At the r2SCAN+rVV10 level, Ba4PbSe5 (I4) shows a computed smallest valence-to-conduction band separation at the same k-point of 2.66 eV and a computed Eg (with SOC) of 2.33 eV.
At the HSE06 level, Pt2Ga2O7 (C2/m) shows a computed smallest valence-to-conduction band separation at the same k-point of 2.87 eV.
According to HSE06, KInMo2O8 (Pnma) has a computed smallest valence-to-conduction band separation at the same k-point of 5.32 eV and a computed Eg (with SOC) of 5.30 eV.
At the GW (G0W0 from r2SCAN) level, Ba2Ca2P2O (I4/mmm) shows a computed smallest valence-to-conduction band separation at the same k-point of 1.49 eV, a QP renormalization factor Z_VBM of 0.74, a quasiparticle renormalization factor Z at the CBM of 0.78, a computed Eg (with SOC) of 1.45 eV and a computed lowest direct energy gap with spin–orbit effects of 1.45 eV.
According to HSE06, Rb2LiUCl6 (Fm-3m) has a computed smallest valence-to-conduction band separation at the same k-point of 2.97 eV.
At the r2SCAN level, BaAg2GeS4 (I-42m) shows a computed smallest valence-to-conduction band separation at the same k-point of 1.50 eV.
According to HSE06, BaCr2(SeO3)4 (P-1) has a computed smallest valence-to-conduction band separation at the same k-point of 4.73 eV.
At the HSE06 level, Tl2(HF2)2F (P-1) shows a computed smallest valence-to-conduction band separation at the same k-point of 3.80 eV, a computed Eg (with SOC) of 3.56 eV and a computed lowest direct energy gap with spin–orbit effects of 3.82 eV.
At the HSE06 level, KAsTe2 (C2) shows a computed smallest valence-to-conduction band separation at the same k-point of 1.43 eV.
At the HSE06 level, GdBr2Cl (C2/m) shows a computed smallest valence-to-conduction band separation at the same k-point of 5.06 eV.
At the HSE06 level, calcite-type ZnCO3 shows a computed smallest valence-to-conduction band separation at the same k-point of 6.82 eV, a ρ of 4.40 g/cm^3 and a decomposition energy (negative if stable) of 21 meV per atom. When it is measured, the density is 4.4 g/cm³ (hexagonal, 293 K).
At the HSE06 level, NaNbS2 (P63/mmc) shows a computed smallest valence-to-conduction band separation at the same k-point of 1.84 eV, a computed Eg (with SOC) of 1.10 eV, a ρ of 4.24 g/cm^3 and a decomposition energy (negative if stable) of -55 meV per atom.
At the HSE06 level, SrTaF7 (P21/m) shows a computed smallest valence-to-conduction band separation at the same k-point of 7.98 eV, a computed Eg (with SOC) of 7.87 eV and a computed lowest direct energy gap with spin–orbit effects of 7.94 eV.
At the HSE06 level, VIBr3 (Pmn21) shows a computed smallest valence-to-conduction band separation at the same k-point of 1.65 eV and a computed Eg (with SOC) of 1.56 eV.
At the HSE06 level, W2O2(PO4)(P2O7) (P21/c) shows a computed smallest valence-to-conduction band separation at the same k-point of 1.18 eV.
According to HSE06, Tl3AgMo2O8 (P-3m1) has a computed smallest valence-to-conduction band separation at the same k-point of 4.43 eV, a computed Eg (with SOC) of 4.06 eV and a computed lowest direct energy gap with spin–orbit effects of 4.26 eV.
At the HSE06 level, RaSrBr4 (R-3m) shows a computed smallest valence-to-conduction band separation at the same k-point of 5.64 eV, a computed Eg (with SOC) of 5.28 eV and a computed lowest direct energy gap with spin–orbit effects of 5.45 eV.
According to HSE06, CdGa2Te2Se2 (C2) has a computed smallest valence-to-conduction band separation at the same k-point of 1.96 eV, a computed Eg (with SOC) of 1.79 eV and a computed lowest direct energy gap with spin–orbit effects of 1.79 eV.
According to HSE06, Sr2AgInAsPH2 (Pmna) has a computed smallest valence-to-conduction band separation at the same k-point of 1.76 eV.
According to HSE06, K2P3 (Fddd) has a computed smallest valence-to-conduction band separation at the same k-point of 1.65 eV and a computed Eg (with SOC) of 1.65 eV.
According to r2SCAN+rVV10, Ta2NiO4Se2 (C2/c) has a computed smallest valence-to-conduction band separation at the same k-point of 0.52 eV.
According to r2SCAN+rVV10, FrCuNpTe3 (Cmcm) has a computed smallest valence-to-conduction band separation at the same k-point of 0.65 eV.
At the GW (G0W0 from r2SCAN) level, GaSe2 (P-1) shows a computed smallest valence-to-conduction band separation at the same k-point of 1.80 eV, a QP renormalization factor Z_VBM of 0.76, a quasiparticle renormalization factor Z at the CBM of 0.79, a computed Eg (with SOC) of 1.77 eV and a computed lowest direct energy gap with spin–orbit effects of 1.79 eV.
According to r2SCAN, InAl3As4 (P-43m) has a computed smallest valence-to-conduction band separation at the same k-point of 1.88 eV.